Calculated properties

crystal & symmetry & theory & density of states at the Fermi level with spin-orbit coupling [per eV per atom] \\
\hline
Ti2MoIr & P4/mmm, #123 & r2SCAN & 0.63 \\